Simulation summary

We ran r²SCAN+D3(BJ) on TiBr₄ [#15] and found that its conventional cell volume is 585.0 Å³ and its number of atoms in the cell is 20. When BeMg3S2Se2 [R3m] is calculated with GGA-PBEsol, the conventional cell volume (hexagonal axes, 24 atoms) is 528.6 Å³ and the volume per atom is 22.02 Å³. We ran HSE06 on AlN [#194] and found that its conventional cell volume is 66.16 Å³ and its number of formula units Z is 4. We ran r²SCAN+U on Cu₁₄BaO₈ [#50] and found that its conventional cell volume (Z = 2) is 658.7 Å³ and its volume per atom is 14.32 Å³.